MgVO<sub>2</sub> [R-3m], temperature: 300 | r²SCAN+U | four-phonon scattering fraction for heat-carrying modes at 300 K from the Boltzmann transport equation with r2SCAN+U: 7.9 % | r2SCAN+U BTE phonon MFP at 50% thermal conductivity accumulation at 300 K: 37.4 nm
Mg<sub>9</sub>Ni<sub>16</sub>O<sub>32</sub> [R3], temperature: 300 | r²SCAN+U | four-phonon scattering fraction for heat-carrying modes at 300 K from the Boltzmann transport equation with r2SCAN+U: 2.4 % | r2SCAN+U BTE phonon MFP at 50% thermal conductivity accumulation at 300 K: 69.8 nm